Simulation summary

DFT (r2SCAN) predicts that a complex of a substitutional Ga impurity at the Si site and a substitutional C impurity at the O site in α-quartz silica (remark: C_O–Ga_Si(+1) has rearranged away from the named sites; C_O–Ga_Si can rearrange into a lower defect) has a pair binding energy for C_O⁺² + Ga_Si⁻¹ -> (C_O–Ga_Si)⁺¹ (energy released on pairing) of 4.27 eV.